Calculated properties

Calculations on a free-standing 2D crystal of MoTe2 (P21/m) (2 monolayers) with PBE+D3(BJ) yield a cleaving energy of 0.61 J/m².